Computed values

With r²SCAN, we obtain for cubic intermetallic CaAg₂Sn (Fm3̄m) a volume of the unit cell (16 atoms) of 343.8 Å³ and a volume per atom of 21.49 Å³.
With GGA-PBEsol, we obtain for Y2ZrC3 (I4/mmm) a volume of the unit cell (Z = 2) of 176.3 Å³.